Simulation summary

crystal; space group; functional; remark; magnetic moment per formula unit [μB]
La2CoSnO6; Fm-3m; PBE; another spin order may be lower; 2.94